Calculated properties

crystal; symmetry; system; lab value; method; remark; result
Bi2TiMoO8; C2; -; -; HSE06; -; theoretical band gap 2.78 eV
YP6; Pm-3m; -; -; SCAN; doubtful; density of states within about 0.2 eV of the Fermi energy 0.672 states/eV per atom
KMn2SbO; I4mm; -; -; r2SCAN+rVV10; -; "density 4.44 g/cm^3; E_coh 3.54 eV/atom; DOS at the Fermi level 0.152 per eV per atom"
Cs2O (cesium monoxide); P-3m1; -; Cs2O (R-3m): band gap 2.0 eV (approximate); DD-RSH-CAM; -; bandgap calculated with the DD-RSH-CAM functional 3.53 eV
InGa3Sb4; P-43m; -; -; PBEsol; -; "density 5.616 g/cm^3; average nearest-neighbor distance 2.677 Å; a-axis length 6.213 Å; average distance from In to its 4 nearest neighbors 2.775 Å; average distance from Ga to its 4 nearest neighbors 2.663 Å"
CaSiN2 (calcium silicon nitride); Pna21; -; -; r2SCAN; -; E_compound − E_competing phases 7 meV atom⁻¹
Zr6Ta2C7; Fm-3m; -; -; r2SCAN; -; "density 8.32 g/cm^3; E_compound − E_competing phases 63 meV atom⁻¹; E_coh 7.77 eV/atom; DOS at the Fermi level 0.35 per eV per atom"
IrO2 (iridium(IV) oxide); P42/mnm; wavelength: 633, thickness: 200; -; PBEsol; -; "CIELAB chroma 17; α_sol (flat surface) 61 %; visible light transmittance of a film 200 nm thick 5 %; width of the hyperbolic energy window 0.00 eV; polarization contrast in reflectance at 633 nm 17 points"
AcAgSe2; I4/mcm; -; -; r2SCAN+rVV10; -; "density 8.24 g/cm^3; E_coh 4.55 eV/atom"
AsO2 (arsenic dioxide); Pnma; -; -; HSE06; -; "ε∞ 3.12; frequency of the lowest Γ-point optical mode 27 cm-1; maximum phonon frequency ω_max at Γ (with NAC) 992 cm-1"
TlAgHgI4; I-4; -; -; r2SCAN with spin-orbit coupling; -; "r²SCAN single-axis weight of the spin polarisation at the bottom of the conduction band 50 %; conduction-band-edge spin splitting calculated with r²SCAN 8 meV; r²SCAN VB-edge uniaxial spin fraction 50 %; VBM spin splitting (r2SCAN) 46 meV; linear spin-splitting coefficient at the conduction band minimum (r2SCAN) 0.18 eV Å"
GaAl2Sb3; I-4m2; -; -; PBEsol; -; "lowest q = 0 optical phonon frequency ν_opt (minus sign if imaginary) 53.39 cm-1; direction-averaged lattice contribution to the thermal conductivity at 300 K 29.96 W/m·K; in-plane (⊥ c) lattice thermal conductivity at 300 K 32.20 W/m·K; orientation-averaged phonon thermal conductivity at 300 K for isotopically pure material 30.54 W/m·K"